DFT results

According to DFT-HSE06, monoclinic MnO4Zr (P2/c) has a calculated least direct gap of 3.33 eV. At the DFT-HSE06 level, rhombohedral LiScTe2 (R-3m) shows a calculated least direct gap of 2.08 eV and a calculated band gap with spin-orbit coupling of 0.92 eV. According to DFT-HSE06, orthorhombic ClCrCsO3 (Pnma) has a calculated least direct gap of 4.41 eV and a calculated band gap with spin-orbit coupling of 4.39 eV. According to DFT-HSE06, tetragonal I2K (I4/mmm) has a calculated least direct gap of 2.09 eV, a calculated band gap with spin-orbit coupling of 1.88 eV and a calculated least direct gap with spin-orbit coupling of 1.92 eV. At the DFT-HSE06 level, triclinic CaO3V (P-1) shows a calculated least direct gap of 2.97 eV. According to r²SCAN+rVV10, KHfPS5 (C2/m) has a calculated least direct gap of 2.44 eV and a calculated band gap with spin-orbit coupling of 2.32 eV. At the r²SCAN+rVV10 level, monoclinic C7H6N4O2 (P2_1/c) shows a calculated least direct gap of 2.48 eV. At the DFT-HSE06 level, cubic Ir3Si7 (Im-3m) shows a calculated least direct gap of 1.00 eV, a calculated band gap with spin-orbit coupling of 0.74 eV and a calculated least direct gap with spin-orbit coupling of 0.92 eV. At the DFT-HSE06 level, tetragonal BiIn2Te4 (I4/m) shows a calculated least direct gap of 1.27 eV.